Task: estimate the r²SCAN result for Fe5Si (P-62m) (remark: another spin order may be lower).
Answer: net magnetic moment per f.u. 11.68 μB